CuAlTeSe (I2₁2₁2₁, #24)
functional: r2SCAN meta-GGA
largest shear thickness coupling k2: 0.0 %
largest clamped film e31f: 0.02 C/m²
largest harvesting figure: 0 GPa

ZrCoSi (Pnma, #62)
functional: r2SCAN meta-GGA
mean spins with what they induce (Co): 0.81 μB